{"formula": "monoclinic Rb₂CsAsF₆", "sg": "P2₁/c, monoclinic", "xc": "DFT-HSE06", "calculated minimum direct energy gap [eV]": 5.88, "calculated electronic band gap E_g with SOC included [eV]": 5.83}
{"formula": "monoclinic Al₈IrRh₂", "sg": "Cm, monoclinic", "xc": "DFT-r2SCAN", "interband ε_2 averaged over 800–2500 nm": 33}
{"formula": "cubic Ni₄PtZr", "sg": "F-43m, cubic", "case": "at 2.5 gigapascals", "xc": "HSE03", "electronic density of states near the Fermi level (within about 0.2 eV) [states/eV per atom]": 0.624}
{"formula": "monoclinic Sc₄GeTe₄", "sg": "C2/m, monoclinic", "case": "neutral Ge vacancy (V_Ge), Ge-rich", "xc": "r2SCAN+rVV10", "formation energy before geometry optimization [eV]": 3.09, "change in total magnetic moment [μ_B]": 0.0}
{"formula": "orthorhombic SnPtTe", "sg": "Pca2₁, orthorhombic", "case": "electron carriers", "xc": "r2SCAN with spin–orbit coupling", "remark": "The undoped crystal's own electrons and holes change the coefficient by 10 μV/K or more up to 10¹⁹ per cm³ at 300 K, up to 10²⁰ at 600 K and up to 10²⁰ at 900 K, and the second set's often at heavier doping and lower temperature too. Those values, of which some even have their sign reversed, hang on the gap, and on giving electrons and holes the same relaxation time. r2SCAN usually makes a gap too narrow. HSE06 gives these bands a gap of 0.17 eV", "Seebeck coefficient at 900 K and a carrier concentration of 1e+18 cm⁻³ [μV/K]": 45, "Seebeck coefficient at 900 K and a carrier concentration of 1e+19 cm⁻³ [μV/K]": 32, "Seebeck coefficient at 900 K and a carrier concentration of 1e+20 cm⁻³ [μV/K]": -84, "Seebeck coefficient at 900 K and a carrier concentration of 1e+21 cm⁻³ [μV/K]": -98}
{"formula": "AgScF4", "sg": "P21/c", "xc": "DFT-HSE06", "calculated minimum direct energy gap [eV]": 4.38, "calculated electronic band gap E_g with SOC included [eV]": 4.20}
{"formula": "tetragonal VNb₄Ta", "sg": "P4/mmm, tetragonal", "xc": "DFT-r2SCAN", "Fermi-level DOS including spin-orbit effects [per eV per atom]": 1.23, "E_coh (SOC) [eV/atom]": 6.24}
{"formula": "C10H14MnO12", "sg": "C2/c", "xc": "r2SCAN+U+rVV10", "energy above the hull (EAH) [meV per atom]": 245, "calculated density [g/cm^3]": 1.90}
{"formula": "monoclinic Sn₃In", "sg": "P2₁/m, monoclinic", "xc": "DFT-r2SCAN", "intensity reflection coefficient at 450 nm [%]": 82, "intensity reflection coefficient at 550 nm [%]": 82, "intensity reflection coefficient at 633 nm [%]": 82, "intensity reflection coefficient at 650 nm [%]": 82}
{"formula": "Li2Ti2Ir2GaSi", "sg": "P-4m2", "xc": "DFT-r2SCAN", "real permittivity ε′ at 633 nm": 27, "imaginary part of the relative permittivity at 633 nm": 12}
{"formula": "Cs2FeF5", "sg": "P4/mmm", "xc": "LDA+U", "largest single-site spin moment (m_max) [μ_B]": 4.273}
{"formula": "cubic rubidium chloride (100) with a fcc aluminum (100) overlayer", "xc": "r2SCAN+rVV10", "minimum distance across the interface d_min [angstrom]": 2.43, "dipole-induced potential shift at the interface [eV]": 1.22}
{"formula": "Hf2NiIr3Si4", "sg": "P-4m2", "xc": "DFT-r2SCAN", "interband ε_2 at 3 eV": 12, "interband ε_2 at 5 eV": 9.1}
{"formula": "hexagonal Fe₃HoB₂", "sg": "P6/mmm, hexagonal", "xc": "PBEsol+SOC", "largest single-site spin moment (m_max) [μ_B]": 3.511, "highest atom-resolved orbital moment m_L in absolute value [μ_B]": 3.172}
{"formula": "triclinic C₁₄H₂₃NOSi", "sg": "P-1, triclinic", "xc": "r2SCAN with spin–orbit coupling", "r2SCAN gap with SOC [eV]": 5.45}
{"formula": "CsInF4·2H2O", "sg": "C2/c", "xc": "DFT-r2SCAN", "stiffness matrix element C46 [GPa]": 2.4}